Calculated properties

Formula  Symmetry  Theory  Powder SHG coefficient [pm/V]  max. d$_{SHG}$ (all polarizations parallel) [pm/V]  Miller δ [pm/V]
triclinic Ba$_2$Se$_3$S  P1  r2SCAN  2.95  6.30  0.022